First-principles data

monoclinic Ca3Hf4O12Sr (space group Pm)
functional: r2SCAN
largest longitudinal e: 0.34 C/m²
largest longitudinal d: 1.6 pC/N
largest shear d: 2.0 pC/N
size of hydrostatic d: 0.3 pC/N
largest longitudinal g: 6.5 mV m/N
largest thickness coupling k2: 0.2 %

tetragonal CaCoF6Fe (space group P4_2nm)
functional: r2SCAN+U and HSE06
largest longitudinal e: 0.08 C/m²
largest longitudinal d: 1.5 pC/N
largest shear d: 3.8 pC/N
size of hydrostatic d: 0.0 pC/N
largest longitudinal g: 23.4 mV m/N
largest thickness coupling k2: 0.1 %

hexagonal AuLa3Se7Si (space group P6_3)
functional: r2SCAN+rVV10 and r2SCAN
largest longitudinal e: 0.37 C/m²
largest longitudinal d: 7.5 pC/N
largest shear d: 11.4 pC/N
size of hydrostatic d: 2.5 pC/N
largest longitudinal g: 52.9 mV m/N
largest thickness coupling k2: 1.0 %

tetragonal GeMnO6Sn (space group P4_2nm)
functional: r2SCAN+U and HSE06
largest longitudinal e: 0.11 C/m²
largest longitudinal d: 0.4 pC/N
largest shear d: 0.8 pC/N
size of hydrostatic d: 0.2 pC/N
largest longitudinal g: 2.6 mV m/N
largest thickness coupling k2: 0.0 %

TlTbP2Se6 (space group P21)
functional: r2SCAN+rVV10 and r2SCAN
largest longitudinal e: 0.16 C/m²
largest longitudinal d: 3.9 pC/N
largest shear d: 6.7 pC/N
size of hydrostatic d: 2.5 pC/N
largest longitudinal g: 36.6 mV m/N
largest thickness coupling k2: 0.4 %

tetragonal NbO6ScTa (space group P4_2nm)
functional: r2SCAN and HSE06
largest longitudinal e: 0.08 C/m²
largest longitudinal d: 0.9 pC/N
largest shear d: 2.9 pC/N
size of hydrostatic d: 1.1 pC/N
largest longitudinal g: 2.2 mV m/N
largest thickness coupling k2: 0.0 %

rhombohedral B4Mn3O12Y (space group R3)
functional: r2SCAN+U and HSE06
largest longitudinal e: 0.54 C/m²
largest longitudinal d: 4.0 pC/N
largest shear d: 8.1 pC/N
size of hydrostatic d: 1.3 pC/N
largest longitudinal g: 41.1 mV m/N
largest thickness coupling k2: 1.0 %

trigonal CaO6SnTe (space group P312)
functional: r2SCAN
largest longitudinal e: 0.17 C/m²
largest longitudinal d: 1.2 pC/N
largest shear d: 2.5 pC/N
size of hydrostatic d: 0.0 pC/N
largest longitudinal g: 13.6 mV m/N
largest thickness coupling k2: 0.1 %

orthorhombic In3PS3 (space group Pmn2_1)
functional: r2SCAN+rVV10 and r2SCAN
largest longitudinal e: 0.32 C/m²
largest longitudinal d: 8.5 pC/N
largest shear d: 19.8 pC/N
size of hydrostatic d: 0.3 pC/N
largest longitudinal g: 98.9 mV m/N
largest thickness coupling k2: 2.0 %

orthorhombic BeHgSe2 (space group Pna2_1)
functional: r2SCAN
largest longitudinal e: 0.15 C/m²
largest longitudinal d: 2.6 pC/N
largest shear d: 6.1 pC/N
size of hydrostatic d: 0.9 pC/N
largest longitudinal g: 20.6 mV m/N
largest thickness coupling k2: 0.2 %

rhombohedral CdSe5Zn4 (space group R3m)
functional: r2SCAN
largest longitudinal e: 0.05 C/m²
largest longitudinal d: 0.8 pC/N
largest shear d: 1.7 pC/N
size of hydrostatic d: 0.1 pC/N
largest longitudinal g: 8.9 mV m/N
largest thickness coupling k2: 0.0 %

rhombohedral KNbO3 (space group R3m)
functional: r2SCAN
largest longitudinal e: 7.37 C/m²
size of hydrostatic d: 21.5 pC/N
largest longitudinal g: 114 mV m/N
largest thickness coupling k2: 56.2 %
largest shear thickness coupling k2: 89.8 %
largest clamped film e31f: 14.8 C/m²

orthorhombic Cu2F8Zr (space group I222)
functional: r2SCAN and HSE06
largest longitudinal e: 0.05 C/m²
largest longitudinal d: 0.7 pC/N
largest shear d: 2.5 pC/N
size of hydrostatic d: 0.0 pC/N
largest longitudinal g: 10.4 mV m/N
largest thickness coupling k2: 0.0 %

orthorhombic Nd2O6W (space group P2_12_12_1)
functional: r2SCAN
largest longitudinal e: 0.20 C/m²
largest longitudinal d: 1.8 pC/N
largest shear d: 11.2 pC/N
size of hydrostatic d: 0.0 pC/N
largest longitudinal g: 11.0 mV m/N
largest thickness coupling k2: 0.1 %

tetragonal SeTeZn2 (space group I-42d)
functional: r2SCAN+rVV10 and r2SCAN
largest longitudinal e: 0.02 C/m²
largest longitudinal d: 0.3 pC/N
largest shear d: 0.6 pC/N
size of hydrostatic d: 0.0 pC/N
largest longitudinal g: 3.1 mV m/N
largest thickness coupling k2: 0.0 %

orthorhombic F4MnZn (space group Pnc2)
functional: r2SCAN+U and HSE06
largest longitudinal e: 0.34 C/m²
largest longitudinal d: 6.5 pC/N
largest shear d: 13.6 pC/N
size of hydrostatic d: 1.5 pC/N
largest longitudinal g: 87.3 mV m/N
largest thickness coupling k2: 1.3 %

triclinic BaCu2S3SeSn (space group P1)
functional: r2SCAN+rVV10 and r2SCAN
largest longitudinal e: 0.35 C/m²
largest longitudinal d: 7.8 pC/N
largest shear d: 17.1 pC/N
size of hydrostatic d: 1.7 pC/N
largest longitudinal g: 83.7 mV m/N
largest thickness coupling k2: 1.4 %

cubic As4Ge3 (space group P-43m)
functional: r2SCAN
largest longitudinal e: 0.42 C/m²
largest longitudinal d: 4.9 pC/N
largest shear d: 8.5 pC/N
size of hydrostatic d: 0.0 pC/N
largest longitudinal g: 30.5 mV m/N
largest thickness coupling k2: 1.0 %

cadmoselite (CdSe)
functional: r2SCAN+rVV10 and r2SCAN
largest longitudinal e: 0.32 C/m²
largest longitudinal d: 7.9 pC/N
largest shear d: 12.3 pC/N
size of hydrostatic d: 0.5 pC/N
largest longitudinal g: 85.4 mV m/N
largest thickness coupling k2: 1.4 %

ZnZrNb2O8 (space group P2)
functional: r2SCAN
largest longitudinal e: 1.89 C/m²
largest longitudinal d: 24.9 pC/N
largest shear d: 57.4 pC/N
size of hydrostatic d: 4.1 pC/N
largest longitudinal g: 70.2 mV m/N
largest thickness coupling k2: 5.3 %

dravite (Al6B3H4Mg3NaO31Si6)
functional: r2SCAN
largest longitudinal e: 0.38 C/m²
largest longitudinal d: 2.3 pC/N
largest shear d: 4.4 pC/N
size of hydrostatic d: 2.3 pC/N
largest longitudinal g: 40.9 mV m/N
largest thickness coupling k2: 1.4 %

hexagonal Ca2O8Sn3 (space group P6_3mc)
functional: r2SCAN
largest longitudinal e: 0.35 C/m²
largest longitudinal d: 6.7 pC/N
largest shear d: 8.6 pC/N
size of hydrostatic d: 0.8 pC/N
largest longitudinal g: 89.3 mV m/N
largest thickness coupling k2: 1.4 %

hexagonal As4Ba3P2Sr3 (space group P-62m)
functional: r2SCAN+rVV10 and r2SCAN
largest longitudinal e: 0.06 C/m²
largest longitudinal d: 1.4 pC/N
largest shear d: 2.9 pC/N
size of hydrostatic d: 0.0 pC/N
largest longitudinal g: 16.1 mV m/N
largest thickness coupling k2: 0.1 %

monoclinic Ag4CdGe2S7 (space group Cc)
functional: r2SCAN
largest longitudinal e: 0.36 C/m²
largest longitudinal d: 9.2 pC/N
largest shear d: 16.5 pC/N
size of hydrostatic d: 2.8 pC/N
largest longitudinal g: 94.6 mV m/N
largest thickness coupling k2: 1.5 %